Simulation summary

Calculations on TaBTe [R-3m] with HSE06+D3(BJ) yield a cell volume V (hexagonal axes, 18 atoms) of 280.1 Å³. Calculations on CsK2Br3 [Immm] with GGA-PBEsol yield a cell volume V of 469.8 Å³, a number of formula units Z of 2 and a volume per atom of 39.15 Å³. With GGA-PBEsol, we obtain for PdGaSn [F-43m] a cell volume V (Z = 4) of 236.1 Å³. With r2SCAN+D4, we obtain for Li3Cu [Pmm2] a cell volume V (4 atoms) of 59.14 Å³. With GGA-PBE, we obtain for PdNiB [Pmn21] a cell volume V of 68.54 Å³, a number of formula units Z of 2 and a volume per atom of 11.42 Å³. Calculations on Cd4HgSeTe4 [I-4] with r²SCAN yield a cell volume V (20 atoms) of 678.3 Å³ and a volume per atom of 33.92 Å³. Calculations on Ta2CTeS [P3m1] with r2SCAN+rVV10 yield a cell volume V of 88.15 Å³, a number of atoms in the cell of 5 and a volume per atom of 17.63 Å³. Calculations on SnSi4C5 [R3m] with MACE-MPA-0+D3(BJ) (machine-learned potential) yield a cell volume V (hexagonal axes) of 342.2 Å³, a number of formula units Z of 3 and a volume per atom of 11.41 Å³. Calculations on BaIr2Zn2B [P4/mmm] with r²SCAN yield a cell volume V (Z = 1) of 105.8 Å³. With GGA-PBE, we obtain for CdSnSeTe [P4/mmm] a cell volume V (Z = 1) of 112.1 Å³. Calculations on Sc2Co3Cu [R-3m] with r²SCAN yield a cell volume V (hexagonal axes) of 252.7 Å³ and a number of formula units Z of 3. Calculations on Cu3Nb2O8 [P-1] with r2SCAN+U yield a cell volume V of 149.8 Å³ and a number of atoms in the cell of 13. Calculations on NbP [I41md] with SevenNet-l3i5 (machine-learned potential) yield a cell volume V (Z = 4) of 129.0 Å³. With r²SCAN, we obtain for NbNiPt6 [Fmmm] a cell volume V of 479.7 Å³ and a number of formula units Z of 4. Calculations on Ge7MoTe16 [I-4] with r2SCAN+rVV10 yield a cell volume V (48 atoms) of 1597 Å³. With PBE+D3(BJ), we obtain for AuInBr4 [C2/m] a cell volume V of 352.9 Å³, a number of formula units Z of 2 and a volume per atom of 29.41 Å³. With vdW-DF2, we obtain for CoAsS4 [C2/m] a cell volume V (12 atoms) of 249.7 Å³. With MS0, we obtain for Sn2CN4 [Aea2] a cell volume V of 525.0 Å³ and a number of formula units Z of 4. With r²SCAN, we obtain for IrGa3 [P63/mmc] a cell volume V of 126.9 Å³ and a number of atoms in the cell of 8. Calculations on Na3LaO3 [Pm-3m] with r2SCAN0 yield a cell volume V (Z = 1) of 113.5 Å³. With GGA-PBEsol, we obtain for Ba2Pb [Pnma] a cell volume V of 510.6 Å³ and a number of formula units Z of 4. With r²SCAN, we obtain for Fe4CoGa [P4/mmm] a cell volume V (Z = 1) of 71.55 Å³. Calculations on PtAu4 [Immm] with r2SCAN+rVV10 yield a cell volume V of 167.5 Å³ and a number of formula units Z of 2. With r2SCAN+rVV10, we obtain for YAsTe [P4/nmm] a cell volume V (Z = 2) of 149.3 Å³.